Simulation summary

compound & symmetry & case & method & result \\
\hline
co-substituted Pd2In (Au on 6/16 Pd sites, Zn on 4/8 In sites) & - & - & r2SCAN & relative volume of formation -6.98 %; ΔfH -0.437 eV/atom; energy relative to competing phases 0.0079 eV/atom \\
Ti3VS3Se5 & No. 156 & +3% uniaxial deformation along [1-100] & PBEsol+DMFT & electronic specific heat coefficient Cel/T 17.50 mJ/(mol K²) \\
intermetallic LaZn3Al & No. 67 & - & r2SCAN & E above hull 1 meV atom⁻¹; crystal binding energy relative to isolated atoms 2.83 eV per atom; DOS at the Fermi level 0.47 per eV per atom; bare electronic specific heat coefficient γ 5.55 mJ/(mol K²); ρ 6.14 g cm⁻³ \\
intermetallic MgTaCu2 & No. 225 & - & PBEsol & min. optical phonon freq. at Γ (imag. as negative) 137.1 cm⁻¹; average linear thermal expansion coefficient at 300 K 10.67 ppm/K; Grüneisen coefficient at a temperature of 300 K 1.685; constant-pressure heat capacity (Cp) at 300 K 96.20 J/(mol K); 298.15 K entropy 136.12 J/(mol K) \\